{"formula": "Ti4C3Bi", "sg": "R-3m, no. 166", "xc": "r2SCAN meta-GGA", "states at Fermi level with spin-orbit coupling [per eV per atom]": 0.49}
{"formula": "La4Sn2Bi", "sg": "I-42d, no. 122", "xc": "r2SCAN meta-GGA", "states at Fermi level with spin-orbit coupling [per eV per atom]": 0.78}
{"formula": "Sr2Ca5Sn3N2", "sg": "Cmmm, no. 65", "xc": "r2SCAN meta-GGA", "states at Fermi level with spin-orbit coupling [per eV per atom]": 0.10}
{"formula": "Zr3AuAl3Ge2", "sg": "P-62m, no. 189", "xc": "r2SCAN meta-GGA", "states at Fermi level with spin-orbit coupling [per eV per atom]": 0.38}
{"formula": "Nb2VTe4", "sg": "C2/m, no. 12", "xc": "r2SCAN meta-GGA", "states at Fermi level with spin-orbit coupling [per eV per atom]": 0.44}
{"formula": "SnPo", "sg": "R3m, no. 160", "xc": "r2SCAN+rVV10", "states at Fermi level with spin-orbit coupling [per eV per atom]": 0.008}
{"formula": "Y2ZnBi4", "sg": "P-4m2", "xc": "r2SCAN+rVV10", "states at Fermi level with spin-orbit coupling [per eV per atom]": 0.30}
{"formula": "Hf2TiC2", "sg": "Pmmn", "xc": "r2SCAN meta-GGA", "states at Fermi level with spin-orbit coupling [per eV per atom]": 0.39, "cohesive energy with spin-orbit coupling [eV/atom]": 7.21}
{"formula": "La6IrSb2", "sg": "P-62m, no. 189", "xc": "r2SCAN+rVV10", "states at Fermi level with spin-orbit coupling [per eV per atom]": 0.81}
{"formula": "L12 Co3Pt", "xc": "r2SCAN meta-GGA", "states at Fermi level with spin-orbit coupling [per eV per atom]": 0.65, "cohesive energy with spin-orbit coupling [eV/atom]": 4.84}
{"formula": "MgPd4Pt3", "sg": "C2/m, no. 12", "xc": "r2SCAN meta-GGA", "states at Fermi level with spin-orbit coupling [per eV per atom]": 1.11}
{"formula": "alpha-Sn", "xc": "r2SCAN meta-GGA", "states at Fermi level with spin-orbit coupling [per eV per atom]": 0.013}